Calculated properties

Task: estimate the DFT-PBEsol result for FrCuO (francium copper oxide) (Cmcm, orthorhombic).
Answer: polycrystalline transverse sound velocity 1.022 km/s and elastic-constant Debye temperature TD 115.3 K

Q: What does MACE-MPA-0 (machine-learned potential) give for Sn3Ga3AuCu2Zr3 (P-1, triclinic)?
A: The polycrystalline transverse sound velocity is 2.241 km/s and the elastic-constant Debye temperature TD is 281.6 K.

Task: estimate the DFT-PBEsol result for BaLaCoO4 (barium lanthanum cobalt oxide) (I4mm, tetragonal).
Answer: polycrystalline transverse sound velocity 2.890 km/s and elastic-constant Debye temperature TD 400.9 K

Task: estimate the DFT-PBEsol result for ordered MgS0.25Te0.75 (Cm, monoclinic).
Answer: polycrystalline transverse sound velocity 1.914 km/s and elastic-constant Debye temperature TD 205.7 K

Q: What does DFT (LDA) give for Al3PAsSb (P3m1, trigonal)?
A: The polycrystalline transverse sound velocity is 3.236 km/s and the elastic-constant Debye temperature TD is 374.7 K.